{"formula": "stannite Cu2HgGeS4", "xc": "HSE06 hybrid DFT", "theoretical lowest direct bandgap [eV]": 1.18, "density ρ [g cm⁻³]": 5.44, "E_hull (compound itself excluded from the hull) [meV atom⁻¹]": -21, "expt.": "density 5.5339 g/cm³ (low-temperature tetragonal, calculated from X-ray cell); Cu2HgGeS4 (high-temperature orthorhombic, Pmn21): band gap 1.6 eV"}
{"formula": "monoclinic Ti2O(AsO4)2·H2O", "sg": "#5", "xc": "HSE06 hybrid DFT", "theoretical lowest direct bandgap [eV]": 5.05, "theoretical fundamental gap including spin–orbit effects [eV]": 4.94}
{"formula": "monoclinic Mg5HgS6", "sg": "#15", "xc": "HSE06 hybrid DFT", "theoretical lowest direct bandgap [eV]": 2.28}
{"formula": "monoclinic K2Er2NpSe6", "sg": "#12", "xc": "HSE06 hybrid DFT", "remark": "4f levels left out", "theoretical lowest direct bandgap [eV]": 2.54}
{"formula": "RaYCuFeO5", "sg": "P4mm", "xc": "HSE06 hybrid DFT", "theoretical lowest direct bandgap [eV]": 3.19, "theoretical fundamental gap including spin–orbit effects [eV]": 2.61}
{"formula": "monoclinic CsK2VF6", "sg": "#14", "xc": "HSE06 hybrid DFT", "theoretical lowest direct bandgap [eV]": 3.73}
{"formula": "orthorhombic Na4CaCl6", "sg": "#63", "xc": "HSE06 hybrid DFT", "theoretical lowest direct bandgap [eV]": 6.41, "theoretical fundamental gap including spin–orbit effects [eV]": 6.39}
{"formula": "Mg2RhIrO6", "sg": "R3", "xc": "HSE06 hybrid DFT", "theoretical lowest direct bandgap [eV]": 0.56}
{"formula": "monoclinic C4H4Li2O6", "sg": "#5", "xc": "HSE06 hybrid DFT", "theoretical lowest direct bandgap [eV]": 6.50, "theoretical fundamental gap including spin–orbit effects [eV]": 6.33}
{"formula": "GaSeBr7", "sg": "Pc", "xc": "HSE06 hybrid DFT", "theoretical lowest direct bandgap [eV]": 3.18, "theoretical fundamental gap including spin–orbit effects [eV]": 3.03}
{"formula": "cubic Cs2NdNpO6", "sg": "#225", "xc": "HSE06 hybrid DFT", "remark": "4f levels left out", "theoretical lowest direct bandgap [eV]": 3.03, "theoretical fundamental gap including spin–orbit effects [eV]": 2.54, "theoretical smallest direct gap including spin–orbit coupling (SOC) [eV]": 2.57}
{"formula": "monoclinic C14H10F2N2", "sg": "#14", "xc": "HSE06 hybrid DFT", "theoretical lowest direct bandgap [eV]": 3.07, "theoretical fundamental gap including spin–orbit effects [eV]": 3.07}